Simulation summary

Calculations on Pt3CuZn (space group C2/c) with DFT (r2SCAN) yield an EFG tensor eigenvalue V_zz for Cu of -1.94 ×10²¹ V/m², a Cu quadrupolar asymmetry parameter η_Q of 0.19, an abs(C_Q) for Cu of 10.3 MHz, a maximum copper nuclear quadrupole resonance (NQR) frequency of 5.20 MHz, an EFG tensor eigenvalue V_zz for Zn of -2.72 ×10²¹ V/m² and a Zn quadrupolar asymmetry parameter η_Q of 0.13.
With r2SCAN+rVV10, we obtain for Fr2NaBiBr6 (space group Fm-3m) an EFG tensor eigenvalue V_zz for Fr of 0.00 ×10²¹ V/m², an EFG tensor eigenvalue V_zz for Na of 0.00 ×10²¹ V/m², an EFG tensor eigenvalue V_zz for Bi of 0.00 ×10²¹ V/m², an EFG tensor eigenvalue V_zz for Br of 21.2 ×10²¹ V/m², a Br quadrupolar asymmetry parameter η_Q of 0.00 and an abs(C_Q) for Br of 158 MHz.
Calculations on Y8GeP3Se4 (space group R-3m) with DFT (r2SCAN) yield an EFG tensor eigenvalue V_zz for Ge of 0.47 ×10²¹ V/m², a Ge quadrupolar asymmetry parameter η_Q of 0.00, an abs(C_Q) for Ge of 2.22 MHz, a maximum germanium nuclear quadrupole resonance (NQR) frequency of 0.370 MHz, an EFG tensor eigenvalue V_zz for P of 0.53 ×10²¹ V/m² and a P quadrupolar asymmetry parameter η_Q of 0.90.
With DFT (r2SCAN), we obtain for BaSrInSbO₆ (space group F4̄3m, cubic) an EFG tensor eigenvalue V_zz for Ba of 0.00 ×10²¹ V/m², an EFG tensor eigenvalue V_zz for Sr of 0.00 ×10²¹ V/m², an EFG tensor eigenvalue V_zz for In of 0.00 ×10²¹ V/m², an EFG tensor eigenvalue V_zz for Sb of 0.00 ×10²¹ V/m², an EFG tensor eigenvalue V_zz for O of 10.2 ×10²¹ V/m² and an O quadrupolar asymmetry parameter η_Q of 0.15.
Calculations on WPt₈Zn₂ (space group C2/m, monoclinic) with DFT (r2SCAN) yield an EFG tensor eigenvalue V_zz for W of -4.19 ×10²¹ V/m², an EFG tensor eigenvalue V_zz for Zn of -1.91 ×10²¹ V/m², a Zn quadrupolar asymmetry parameter η_Q of 0.28, an abs(C_Q) for Zn of 5.64 MHz and a maximum zinc nuclear quadrupole resonance (NQR) frequency of 1.67 MHz.
With DFT (r2SCAN), we obtain for Y₂MnAuC (space group P4/mmm, tetragonal) an EFG tensor eigenvalue V_zz for C of -1.09 ×10²¹ V/m² and a C quadrupolar asymmetry parameter η_Q of 0.00.
With r2SCAN+rVV10, we obtain for CsTl₅Br₆ (space group C2/m, monoclinic) an EFG tensor eigenvalue V_zz for Cs of -1.95 ×10²¹ V/m², a Cs quadrupolar asymmetry parameter η_Q of 0.18, an abs(C_Q) for Cs of 0.162 MHz and a maximum cesium nuclear quadrupole resonance (NQR) frequency of 0.035 MHz.
With DFT (r2SCAN), we obtain for CoSbS (space group Pca21) an EFG tensor eigenvalue V_zz for Co of -3.53 ×10²¹ V/m², a Co quadrupolar asymmetry parameter η_Q of 0.36, an abs(C_Q) for Co of 35.8 MHz, a maximum cobalt nuclear quadrupole resonance (NQR) frequency of 7.58 MHz, an EFG tensor eigenvalue V_zz for Sb of 36.9 ×10²¹ V/m² and a Sb quadrupolar asymmetry parameter η_Q of 0.06.
Calculations on Hf₃PdAl₃Si₂ (space group P6̄2m, hexagonal) with DFT (r2SCAN) yield an EFG tensor eigenvalue V_zz for Si of -2.32 ×10²¹ V/m² and a Si quadrupolar asymmetry parameter η_Q of 0.00.
Calculations on Tl2SrNb2O7 (space group C2/m) with r2SCAN+rVV10 yield an EFG tensor eigenvalue V_zz for Nb of -8.23 ×10²¹ V/m², a Nb quadrupolar asymmetry parameter η_Q of 0.15, an abs(C_Q) for Nb of 63.7 MHz and a maximum niobium nuclear quadrupole resonance (NQR) frequency of 10.6 MHz.
Calculations on Yb₂Be₂NiSi₂O₁₀ (space group P2₁/c, monoclinic) with r2SCAN+U yield an EFG tensor eigenvalue V_zz for Be of -0.36 ×10²¹ V/m², a Be quadrupolar asymmetry parameter η_Q of 0.17, an abs(C_Q) for Be of 0.467 MHz, a maximum beryllium nuclear quadrupole resonance (NQR) frequency of 0.234 MHz, an EFG tensor eigenvalue V_zz for Ni of -7.69 ×10²¹ V/m² and a Ni quadrupolar asymmetry parameter η_Q of 0.35.
Calculations on LaSnF₇ (space group P2₁/c, monoclinic) with DFT (r2SCAN) yield an EFG tensor eigenvalue V_zz for La of -8.20 ×10²¹ V/m², a La quadrupolar asymmetry parameter η_Q of 0.55, an abs(C_Q) for La of 40.8 MHz, a maximum lanthanum nuclear quadrupole resonance (NQR) frequency of 8.48 MHz, an EFG tensor eigenvalue V_zz for Sn of -1.01 ×10²¹ V/m² and a Sn quadrupolar asymmetry parameter η_Q of 0.35.
With DFT (r2SCAN), we obtain for TiAgAuIn (space group I4̄m2, tetragonal) an EFG tensor eigenvalue V_zz for Ti of 0.36 ×10²¹ V/m², a Ti quadrupolar asymmetry parameter η_Q of 0.00, an abs(C_Q) for Ti of 2.18 MHz, a maximum titanium nuclear quadrupole resonance (NQR) frequency of 0.467 MHz, an EFG tensor eigenvalue V_zz for Ag of 0.28 ×10²¹ V/m² and an Ag quadrupolar asymmetry parameter η_Q of 0.00.
Calculations on BaCO₃ (space group R3m, rhombohedral) with DFT (r2SCAN) yield an EFG tensor eigenvalue V_zz for O of 11.4 ×10²¹ V/m², an O quadrupolar asymmetry parameter η_Q of 0.95, an abs(C_Q) for O of 7.05 MHz and a maximum oxygen nuclear quadrupole resonance (NQR) frequency of 1.88 MHz.
With r2SCAN+U, we obtain for FeTiO₃ (space group Cc, monoclinic) an EFG tensor eigenvalue V_zz for Fe of 15.8 ×10²¹ V/m², a Fe quadrupolar asymmetry parameter η_Q of 0.24, an EFG tensor eigenvalue V_zz for Ti of 1.98 ×10²¹ V/m², a Ti quadrupolar asymmetry parameter η_Q of 0.60, an abs(C_Q) for Ti of 11.8 MHz and a maximum titanium nuclear quadrupole resonance (NQR) frequency of 2.43 MHz.
Calculations on SrCaIrGa (space group R3m, rhombohedral) with r2SCAN+rVV10 yield an EFG tensor eigenvalue V_zz for Sr of -1.71 ×10²¹ V/m², a Sr quadrupolar asymmetry parameter η_Q of 0.00, an abs(C_Q) for Sr of 12.6 MHz, a maximum strontium nuclear quadrupole resonance (NQR) frequency of 2.10 MHz, an EFG tensor eigenvalue V_zz for Ca of 0.20 ×10²¹ V/m² and a Ca quadrupolar asymmetry parameter η_Q of 0.00.
Calculations on Ba₃Au₃P₂ (space group Cmcm, orthorhombic) with r2SCAN+rVV10 yield an EFG tensor eigenvalue V_zz for P of -5.26 ×10²¹ V/m².
Calculations on SrY₃Al₈ (space group P3m1, trigonal) with DFT (r2SCAN) yield an EFG tensor eigenvalue V_zz for Sr of -0.61 ×10²¹ V/m², a Sr quadrupolar asymmetry parameter η_Q of 0.00, an abs(C_Q) for Sr of 4.51 MHz and a maximum strontium nuclear quadrupole resonance (NQR) frequency of 0.752 MHz.
With DFT (r2SCAN), we obtain for Ba₃MgGeN₄ (space group Pnna, orthorhombic) an EFG tensor eigenvalue V_zz for Mg of -1.78 ×10²¹ V/m², a Mg quadrupolar asymmetry parameter η_Q of 0.09, an abs(C_Q) for Mg of 8.56 MHz, a maximum magnesium nuclear quadrupole resonance (NQR) frequency of 2.56 MHz, an EFG tensor eigenvalue V_zz for Ge of -3.49 ×10²¹ V/m² and a Ge quadrupolar asymmetry parameter η_Q of 0.29.
With DFT (r2SCAN), we obtain for La4Ir2F (space group Fd-3m) an EFG tensor eigenvalue V_zz for La of -9.15 ×10²¹ V/m², a La quadrupolar asymmetry parameter η_Q of 0.00, an abs(C_Q) for La of 45.6 MHz, a maximum lanthanum nuclear quadrupole resonance (NQR) frequency of 9.77 MHz and an EFG tensor eigenvalue V_zz for F of 0.00 ×10²¹ V/m².
Calculations on EuYbSn (space group P6₃/mmc, hexagonal) with DFT (r2SCAN) yield an EFG tensor eigenvalue V_zz for Eu of 0.47 ×10²¹ V/m², a Eu quadrupolar asymmetry parameter η_Q of 0.00, an abs(C_Q) for Eu of 10.2 MHz, a maximum europium nuclear quadrupole resonance (NQR) frequency of 3.06 MHz, an EFG tensor eigenvalue V_zz for Sn of 5.24 ×10²¹ V/m² and a Sn quadrupolar asymmetry parameter η_Q of 0.00.
With DFT (r2SCAN), we obtain for SrNbIr₂Al (space group I4̄m2, tetragonal) an EFG tensor eigenvalue V_zz for Sr of 5.32 ×10²¹ V/m², a Sr quadrupolar asymmetry parameter η_Q of 0.00, an abs(C_Q) for Sr of 39.2 MHz, a maximum strontium nuclear quadrupole resonance (NQR) frequency of 6.54 MHz, an EFG tensor eigenvalue V_zz for Nb of 4.30 ×10²¹ V/m² and a Nb quadrupolar asymmetry parameter η_Q of 0.00.
With DFT (r2SCAN), we obtain for Ba₆Ru₃O₁₂Cl₂ (space group P3̄m1, trigonal) an EFG tensor eigenvalue V_zz for Cl of -0.41 ×10²¹ V/m², a Cl quadrupolar asymmetry parameter η_Q of 0.00, an abs(C_Q) for Cl of 0.813 MHz and a maximum chlorine nuclear quadrupole resonance (NQR) frequency of 0.406 MHz.
With DFT (r2SCAN), we obtain for Sr2PdPtZn (space group Imm2) an EFG tensor eigenvalue V_zz for Sr of -5.44 ×10²¹ V/m², a Sr quadrupolar asymmetry parameter η_Q of 0.98, an abs(C_Q) for Sr of 40.2 MHz, a maximum strontium nuclear quadrupole resonance (NQR) frequency of 6.14 MHz, an EFG tensor eigenvalue V_zz for Pd of -13.4 ×10²¹ V/m² and a Pd quadrupolar asymmetry parameter η_Q of 0.77.